Within r2SCAN+rVV10, a film of body-centered cubic Li(100) on scheelite-type SrZnF$_{4}$(001) (remark: this method failed a lab check: work of separation) is found to have a work of separation of 1.27 J/m².